DFT results

We ran DFT (r2SCAN) on orthorhombic MgCuAl [Imma, orthorhombic] (at 5 GPa) and found that its maximum first-shell bond length around aluminum is 2.558 Å and its volume change is -4.819 %.